First-principles data

We ran HSE06 on Ba2SrAu3O6 in C2/m, #12 and found that its volume of the conventional unit cell (Z = 2) is 532.6 Å³.
When MoRu in R-3m is calculated with vdW-DF-cx, the unit cell volume (hexagonal axes) is 87.14 Å³ and the number of formula units Z is 3.
We ran optPBE-vdW on SnBi2Sb in C2/m, #12 and found that its cell volume is 264.4 Å³ and its number of atoms in the cell is 8.
We ran r2SCAN on BaCaF5 in Pmmm, #47 and found that its cell volume V (Z = 2) is 203.8 Å³.
We ran CHGNet 0.3.0 (machine-learned potential) on Mn4Ni5 in I4/mmm, #139 (remark: not the ground state) and found that its unit cell volume is 214.2 Å³, its number of formula units Z is 2 and its volume per atom is 11.90 Å³.
We ran r2SCAN+rVV10 on CuTaF8 in P2_1/c, #14 and found that its volume of the unit cell is 488.4 Å³, its number of formula units Z is 4 and its volume per atom is 12.21 Å³.
When YAgAu2 in I4/mmm, #139 is calculated with PBEsol, the conventional cell volume is 156.1 Å³ and the number of atoms in the cell is 8.
When cubic inverse perovskite Ca3SiO is calculated with LDA, the unit cell volume is 97.72 Å³ and the number of atoms in the cell is 5.
When InTe in C2/m, #12 is calculated with rev-vdW-DF2, the cell volume is 290.9 Å³ and the number of formula units Z is 4.
When Ru2IrNi in Pmm2 is calculated with PET-OMat-S (machine-learned potential), the cell volume V (Z = 1) is 53.39 Å³.
We ran r2SCAN+rVV10 on CsInB2N2 in P-6m2, #187 and found that its cell volume is 542.6 Å³ and its number of formula units Z is 4.
When ScCl3 in R-3, #148 is calculated with MACE-MPA-0 (a learned potential that was trained on PBE), at its own relaxed structure and not DFT's, the unit cell volume (hexagonal axes, Z = 6) is 720.2 Å³ and the volume per atom is 30.01 Å³.
When SrZnO2 in P3_121, #152 is calculated with MACE-MPA-0 (machine-learned potential), the unit cell volume is 189.9 Å³ and the number of formula units Z is 3.
When Sc3Cu2Al in P4/mmm, #123 is calculated with PBEsol, the unit-cell volume is 104.0 Å³, the number of atoms in the cell is 6 and the volume per atom is 17.34 Å³.
When fcc Au is calculated with r2SCAN, the conventional cell volume is 70.16 Å³ and the number of atoms in the cell is 4.
When In2GaScN4 in P3m1 is calculated with MACE-MPA-0 (machine-learned potential), the unit cell volume is 116.6 Å³, the number of formula units Z is 1 and the volume per atom is 14.58 Å³.
When Ag3Sn in Pm-3m is calculated with SevenNet-l3i5 (machine-learned potential), the cell volume is 78.50 Å³ and the number of formula units Z is 1.
When Co2Cu3 in R-3m, #166 is calculated with EAM (force field), the conventional cell volume (hexagonal axes) is 173.0 Å³ and the number of formula units Z is 3.
When monoclinic Na4P4O12·4H2O in P21/c is calculated with r2SCAN, the unit cell volume is 726.4 Å³ and the number of atoms in the cell is 64.
We ran SevenNet-0 (machine-learned potential) on Ti2Ag in I4/mmm, #139 and found that its unit cell volume (6 atoms) is 105.0 Å³.
When YTaN2O in Pmc2_1, #26 is calculated with PET-OMat-S (machine-learned potential), the volume of the unit cell (10 atoms) is 128.3 Å³.
When HfTa2CN2 in P3m1 is calculated with r2SCAN, the unit cell volume is 66.90 Å³ and the number of atoms in the cell is 6.
When LaHfSbO6 in P312 is calculated with PBEsol, the cell volume (9 atoms) is 128.2 Å³ and the volume per atom is 14.24 Å³.
We ran LDA on rock-salt NaCl in Fm-3m, #225 and found that its volume of the conventional unit cell is 165.1 Å³, its number of formula units Z is 4 and its volume per atom is 20.63 Å³.